Simulation summary

MgMn2SnO6 (space group #146) by r2SCAN+U and HSE06 → highest longitudinal-optic (LO) polar mode frequency 651 cm^-1
epsilon-Ag3Sn by the Boltzmann equation for a metal (on r2SCAN's electron-phonon coupling, with PBEsol's spin-orbit correction) → r2SCAN electron mean free path at room temperature, including any spin-orbit correction 13.1 nm, phonon-limited electrical resistivity at room temperature (r2SCAN, including any spin-orbit correction) 10.01 μΩ-cm, ρ(300 K) for 8 nm × 8 nm wire (r2SCAN, SOC-corrected where applicable) 19.7 μΩ-cm, τ_Drude(300 K) 11.5 fs, resistivity anisotropy ρ_max/ρ_min (r2SCAN, with any spin-orbit correction) 1.43, lowest principal value of ρe-ph at room temperature from r2SCAN with any correction for spin-orbit interaction 8.30 μΩ-cm
Y3Sc2In2N7 (space group I4/mmm) by r²SCAN → electron band mass 0.27 m_0
PbGeAs2 (space group #122) by r²SCAN (remark: doubtful: the gap is so narrow that the bands may be crossed or inverted) → calculated minimum direct band gap 0.076 eV
ZrRu4Al3 (space group #123) by r²SCAN → resistivity × MFP, worst axis 9.79 ×10⁻¹⁶ Ω m²
Cs2KNaS2 (space group #72) by r2SCAN+rVV10 → electron density-of-states effective mass 0.49 m_0, Nc at room temperature 8.7e+18 cm⁻³, energy separation to the next conduction band 0.00 eV, effective mass (holes) 3.5 m_0, hole density-of-states effective mass 8.6 m_0, effective density of states for holes at room temperature 6.3e+20 cm⁻³
HfTi2Ni3PdAs4 (space group Pm) by r²SCAN → calculated band gap including spin-orbit coupling 0.00 eV
BiInS2 (space group #3) by r2SCAN+rVV10 → principal EFG component Vzz at the Bi site 85.5 ×10²¹ V/m², asymmetry parameter of the electric field gradient at Bi 0.20, magnitude of the Bi quadrupole coupling constant 873 MHz, highest NQR transition frequency for Bi 145 MHz